Calculated properties

1. a-O-In-Ga-Zn (14.3 at.% In, 14.3 at.% Ga and 14.3 at.% Zn, balance O), selenium at the indium position, site-to-site average: HSE06 (remark: this method failed its lab check; a learned potential made the glass) U_eff (q = +1) 2.88 eV
2. a-O-Y (40 at.% Y, balance O), sulfur at the oxygen position, site-to-site average: HSE06 (remark: this method failed its lab check; a learned potential made the glass) U_eff (q = +1) -1.46 eV